Q: What does PET-MAD-S 1.6 (machine-learned potential) give for tetragonal AlZr (P4/mmm)?
A: The conventional cell volume is 38.43 Å³ and the number of atoms in the cell is 2.

Q: What does LDA give for 3R-MoS2 (R3m)?
A: The unit cell volume (hexagonal axes, Z = 3) is 152.0 Å³ and the volume per atom is 16.89 Å³.

Task: estimate the MACE-MPA-0 (machine-learned potential) result for tetragonal Ga₆PdAg (P4/mmm).
Answer: unit cell volume (Z = 1) 150.9 Å³ and volume per atom 18.86 Å³

Task: estimate the EAM (force field) result for orthorhombic Ni₂Pt₃CoFe₂ (Pmmm).
Answer: unit cell volume (8 atoms) 97.75 Å³ and volume per atom 12.22 Å³

Task: estimate the GGA-PBEsol result for tetragonal In₂Te (P4/nmm).
Answer: unit cell volume (Z = 2) 171.1 Å³

Task: estimate the GGA-PBE result for HBSO5 (I212121).
Answer: cell volume V 361.9 Å³ and number of atoms in the cell 32

Q: What does GFN1-xTB (tight binding) give for rhombohedral SnPb₄Se₂Te₃ (R3m)?
A: The cell volume (hexagonal axes, Z = 3) is 823.9 Å³ and the volume per atom is 27.46 Å³.

Q: What does mBEEF give for trigonal Ti₄CSb₂N (P3̄m1)?
A: The volume of the conventional unit cell is 115.4 Å³ and the number of formula units Z is 1.

Q: What does GGA-PBEsol give for monoclinic Fe₃Mn₂ (C2/m)?
A: The cell volume (Z = 2) is 107.1 Å³.

Task: estimate the r2SCAN+rVV10 result for tetragonal AlPd₂CsGe (P4/nmm).
Answer: unit cell volume (Z = 2) 225.6 Å³

Task: estimate the r2SCAN+U result for SrV2(PO4)2F2 (P1).
Answer: conventional cell volume (15 atoms) 183.6 Å³ and volume per atom 12.24 Å³

Q: What does r²SCAN give for orthorhombic LiAsSe₂ (Pnma)?
A: The volume of the unit cell (16 atoms) is 379.8 Å³ and the volume per atom is 23.74 Å³.

Q: What does r2SCAN+rVV10 give for monoclinic W₂NbZrC₂ (Pm)?
A: The cell volume is 82.30 Å³, the number of atoms in the cell is 6 and the volume per atom is 13.72 Å³.

Q: What does GGA-PBEsol give for rhombohedral HfY₂B₆ (R3̄m)?
A: The unit-cell volume (hexagonal axes) is 298.7 Å³ and the number of atoms in the cell is 27.

Task: estimate the GGA-PBEsol result for TlGaSeTe (Fmmm).
Answer: volume of the conventional unit cell 880.3 Å³, number of atoms in the cell 32 and volume per atom 27.51 Å³

Task: estimate the r2SCAN+rVV10 result for AgCd2InSe4 (I-42m).
Answer: volume of the conventional unit cell 448.0 Å³ and number of atoms in the cell 16

Task: estimate the BEEF-vdW result for tetragonal HfAl₂ZnN₄ (I4̄2m).
Answer: conventional cell volume 194.9 Å³ and number of atoms in the cell 16

Task: estimate the r²SCAN result for triclinic ZrIn₄Te₄ (P1̄).
Answer: unit cell volume 294.1 Å³ and number of atoms in the cell 9

Q: What does r2SCAN+rVV10 give for AgHgSI (Pna21)?
A: The conventional cell volume is 463.4 Å³ and the number of formula units Z is 4.

Task: estimate the SevenNet-l3i5 (machine-learned potential) result for trigonal Sn₂ZrO₆ (P3̄1m).
Answer: unit cell volume (9 atoms) 114.1 Å³ and volume per atom 12.68 Å³

Task: estimate the MACE-MPA-0 (machine-learned potential) result for orthorhombic CuYO₃ (Pbcm).
Answer: unit cell volume 253.3 Å³ and number of atoms in the cell 20

Task: estimate the r²SCAN result for trigonal MoNb₄Hf (P3̄m1).
Answer: cell volume V (6 atoms) 108.4 Å³

Q: What does SevenNet-l3i5 (machine-learned potential) give for rhombohedral Pb₅SSe₃Te (R3m)?
A: The unit cell volume (hexagonal axes) is 914.2 Å³, the number of formula units Z is 3 and the volume per atom is 30.47 Å³.

Q: What does GGA-PBEsol give for La2Y3LuO9 (P3m1)?
A: The cell volume (15 atoms) is 210.5 Å³ and the volume per atom is 14.04 Å³.

Task: estimate the GGA-PBE result for monoclinic TiHf₂N₃ (C2/c).
Answer: unit cell volume (24 atoms) 265.9 Å³

Q: What does r2SCAN+U+rVV10 give for rhombohedral Co₂TeO₆ (R3̄)?
A: The unit cell volume (hexagonal axes) is 290.5 Å³ and the number of atoms in the cell is 27.

Q: What does MACE-MPA-0 (machine-learned potential) give for rhombohedral PbSiGe₂ (R3m)?
A: The volume of the conventional unit cell (hexagonal axes) is 317.3 Å³, the number of atoms in the cell is 12 and the volume per atom is 26.44 Å³.

Task: estimate the GGA-PBE result for orthorhombic HfSnSi₂O₈ (Pmmm).
Answer: unit cell volume 126.3 Å³ and number of formula units Z 1

Task: estimate the r²SCAN result for rhombohedral Mg₂LiAtO₆ (R3).
Answer: cell volume (hexagonal axes) 339.9 Å³ and number of formula units Z 3

Q: What does GGA-PBEsol give for tetragonal ZrH₂?
A: The cell volume V (Z = 2) is 53.57 Å³ and the volume per atom is 8.928 Å³.

Task: estimate the r²SCAN result for tetragonal Ga₂ScBa (P4/mmm).
Answer: unit cell volume 100.2 Å³, number of formula units Z 1 and volume per atom 25.06 Å³

Task: estimate the r2SCAN+rVV10 result for C22H15ClN2 (P-1).
Answer: unit cell volume 802.4 Å³ and number of atoms in the cell 80